Computed values

## PdAgF6 [P-1], at 300 K
r²SCAN results
cubic-to-harmonic force ratio in percent at classical thermal displacements: 18
percent 4-phonon contribution to τ⁻¹ of heat-carrying phonons: 15
percent of lattice heat conduction due to interband phonon tunneling: 15

## Mo2ZrB4 [Immm]
r²SCAN results
E_form: -0.68 eV atom⁻¹

## Pd6MnTa [P4/mmm]
r²SCAN, from the optical spectrum results
ωp,intra: 2.86 eV

## Li3In2(PO4)3 [R-3]
r²SCAN shifted to the HSE06 gap results
RI (long-wavelength limit): 1.61
optical dielectric constant: 2.58
refractive index at 589 nm: 1.62
birefringence in the long-wavelength limit: 0.008
birefringence value (Δn) at λ = 589 nm: 0.009
Abbe's number: 68

## CuTl3Rb3Cl8 [C2/m]
r²SCAN+U+rVV10 results
spontaneous magnetization: 0.023 T

## Sc3Pd [Cmcm]
r²SCAN results
ρλ product along the least favorable axis: 75.9 ×10⁻¹⁶ Ω m²
degree of spin polarization of the current: 7 %

## U2ScBa3O9 [Cm]
r²SCAN+U shifted to the HSE06 gap results
RI (long-wavelength limit): 2.08
optical dielectric constant: 4.33
refractive index at 589 nm: 2.24
birefringence in the long-wavelength limit: 0.036
birefringence value (Δn) at λ = 589 nm: 0.106
direct optical absorption onset E_onset at 1 μm⁻¹: 2.21 eV

## UIn3Sc3Te8 [R-3m]
r²SCAN+rVV10 results
EFG tensor eigenvalue Vzz for Sc: -0.55 ×10²¹ V/m²
η of the EFG at Sc: 0.51
absolute value of eQV_zz/h at the scandium nucleus: 2.92 MHz
maximum scandium nuclear quadrupole resonance (NQR) frequency: 0.609 MHz
EFG tensor eigenvalue Vzz for In: -0.95 ×10²¹ V/m²
η of the EFG at In: 0.77

## Zr2Se [Pnnm], at 600 K
r²SCAN results
median velocity of phonons carrying heat along the worst-conducting direction: 1.5 km s⁻¹
median τph (heat carriers, lowest-κ direction): 5.6 ps

## zinc bromide [I41/acd], Cu on the Zn site (Cu_{Zn})
DD-RSH-CAM results
acceptor ionization energy (0/-1): 3.88 eV
(0/-1) defect level below the bottom of the conduction band: 2.28 eV

## a-Hf0.1818Si0.1818N0.1818O0.4545, Y on the Hf site (Y_{Hf}), mean over sites
HSE06 results
remark: this method failed its lab check in oxides; a learned potential made the glass
acceptor ionization energy (0/-1): 0.80 eV
(0/-1) defect level below the bottom of the conduction band: 3.58 eV

## RhRu3Ti4 [Pmmm]
r²SCAN results
bulk modulus: 225 GPa

## NpCe3Tl3S8 [R-3m]
r²SCAN+rVV10 results
depth of the other spin channel's band edge below the valence band maximum: 0.09 eV
energy of the other spin channel's band edge above the conduction band minimum: 0.62 eV

## alpha-strontium cyanamide [Pnma], La on the Sr site (La_{Sr}), in the growth that favours it most
r²SCAN with HSE06 band edges results
formation energy at the VBM for charge state +1: -2.77 eV
formation energy at the VBM for charge state -1: 5.35 eV

## Mg8Bi2Te5 [C2], carriers: holes
PBEsol, with the gap widened to HSE06's results
electronic part of the relative permittivity after widening the bandgap to that of HSE06: 6.3
static relative permittivity εr with the bandgap opened to match HSE06: 9.7

## FeKSeS [C2]
r²SCAN+rVV10 results
effective hole mass along a direction tilted 13° from the c axis: 0.70 mₑ
hole effective mass along b: 1.2 mₑ
hole effective mass at 13° from the normal to the bc plane: 4.8 mₑ

## Y4CaSe5 [R-3m]
r²SCAN results
V/N: 24.3 Å³ per atom

## BaRhAuBi2 [P21/m]
r²SCAN+rVV10 results
Ba 5d projected DOS at the Fermi level (states/eV per Ba atom): 0.28
Rh 4d projected DOS at the Fermi level (states/eV per Rh atom): 0.63
Au 5d projected DOS at the Fermi level (states/eV per Au atom): 0.081
Bi 6s projected DOS at the Fermi level (states/eV per Bi atom): 0.043
Bi 6p projected DOS at the Fermi level (states/eV per Bi atom): 0.42

## Co2TeO3Cl2 [P21/m], freestanding sheet, 1 layer
rVV10 results
cleavage energy Ecl: 0.76 J/m^2

## silicon diselenide [P-4m2]
r²SCAN+rVV10 shifted to the HSE06 gap results
RI (long-wavelength limit): 2.48
optical dielectric constant: 6.16
refractive index at 589 nm: 2.64
birefringence in the long-wavelength limit: 0.018
birefringence value (Δn) at λ = 589 nm: 0.069
direct optical absorption onset E_onset at 1 μm⁻¹: 2.36 eV

## Ni5Mn [P-62m]
r²SCAN results
bulk modulus: 194 GPa

## W2Ta2O11 [R-3m]
r²SCAN+rVV10 and r²SCAN results
wavenumber of the most intense infrared band: 631 cm⁻¹
band strength A of the most intense IR absorption: 8908 km/mol
sum of infrared (IR) band intensities: 25210 km/mol
maximum polar-mode LO frequency ωLO: 1079 cm⁻¹

## CrMoO4 [I41md]
r²SCAN+U results
formation energy with respect to competing phases: -12 meV/atom

## PbIn2Br2Cl2 [C2/m]
r²SCAN+rVV10 shifted to the HSE06 gap results
RI (long-wavelength limit): 2.28
optical dielectric constant: 5.21
refractive index at 589 nm: 2.48
birefringence in the long-wavelength limit: 0.218
birefringence value (Δn) at λ = 589 nm: 0.317
direct optical absorption onset E_onset at 1 μm⁻¹: 2.44 eV